DFT results

Q: What does LDA give for MoCo2Al in Fm-3m?
A: The magnetic moment is 0.46 μB/atom.

Q: What does PBE0 give for MgTiF6 in Fm-3m?
A: The magnetic moment is 0.00 μB/atom.

Task: estimate the r2SCAN result for Tl6RuF12 in P-1.
Answer: magnetic moment 0.11 μB/atom

Q: What does r2SCAN give for the Ti4Co3Pd (11-20) surface in R-3m (film thickness 8.5 Å) (remark: doubtful)?
A: The magnetic moment is 0.11 μB/atom.

Task: estimate the r2SCAN+rVV10 result for Gd6RuCl10 in P-1.
Answer: magnetic moment 0.00 μB/atom

Task: estimate the r2SCAN result for Fe2Sb in I4/mmm.
Answer: magnetic moment 0.00 μB/atom

Task: estimate the r2SCAN+rVV10 result for alpha-UO3 in P-3m1.
Answer: magnetic moment 0.00 μB/atom

Q: What does r2SCAN give for EuPb in P4/mmm?
A: The magnetic moment is 0.00 μB/atom.

Task: estimate the r2SCAN result for Li4Mg3O5 in R-3m.
Answer: magnetic moment 0.00 μB/atom

Task: estimate the r2SCAN+U result for BaCo2V2O8 in I41/acd.
Answer: magnetic moment 0.00 μB/atom

Q: What does r2SCAN give for Mg2PtH in I4/mcm?
A: The magnetic moment is 0.00 μB/atom.

Q: What does r2SCAN give for ZrGeAs in P4/nmm?
A: The magnetic moment is 0.00 μB/atom.

Task: estimate the r2SCAN result for α-MoO3.
Answer: magnetic moment 0.00 μB/atom

Q: What does r2SCAN give for VFeCoNi in Pmmm (remark: doubtful)?
A: The magnetic moment is 0.46 μB/atom.

Task: estimate the r2SCAN result for InNbS2 in P-6m2.
Answer: magnetic moment 0.00 μB/atom

Q: What does HSE06 give for NiF3 in R-3?
A: The magnetic moment is 0.25 μB/atom.

Q: What does r2SCAN give for Hf2V3Ga in R-3m?
A: The magnetic moment is 0.23 μB/atom.

Task: estimate the r2SCAN result for Ag2HgSnTeSe3 in P1.
Answer: magnetic moment 0.00 μB/atom

Q: What does r2SCANh give for scheelite-type EuMoO4?
A: The magnetic moment is 1.17 μB/atom.

Task: estimate the r2SCAN+D4 result for AtI in Cmc21.
Answer: magnetic moment 0.00 μB/atom

Task: estimate the r2SCAN+rVV10 result for TiSe2 in R3m.
Answer: magnetic moment 0.00 μB/atom

Q: What does LDA give for Ba2CuAuO4 in P4/mmm?
A: The magnetic moment is 0.00 μB/atom.

Q: What does r2SCAN give for LiAg7Al8S16 in I-4?
A: The magnetic moment is 0.00 μB/atom.

Q: What does r2SCAN give for La12ZnSn3 in P4/mmm?
A: The magnetic moment is 0.13 μB/atom.

Task: estimate the HSEsol result for the Ru2IrCo (11-20) surface in P-6m2 (film thickness 4.0 Å).
Answer: magnetic moment 1.35 μB/atom

Q: What does r2SCAN give for Ti3PdIn4 in P4/mmm?
A: The magnetic moment is 0.00 μB/atom.

Q: What does r2SCAN+U give for BaFe2IrO6(O2) in C2/m?
A: The magnetic moment is 0.00 μB/atom.

Task: estimate the r2SCAN result for Y4MnOSe6 in P63mc.
Answer: magnetic moment 0.00 μB/atom

Q: What does HSE06 give for EuPd3B in Pm-3m?
A: The magnetic moment is 1.44 μB/atom.

Q: What does r2SCAN give for ZrCrGa5 in P4/mmm?
A: The magnetic moment is 0.00 μB/atom.

Q: What does r2SCAN give for PtSc7Cl12 in R-3?
A: The magnetic moment is 0.05 μB/atom.

Task: estimate the r2SCAN+rVV10 result for Au2O3Se3S in P1.
Answer: magnetic moment 0.00 μB/atom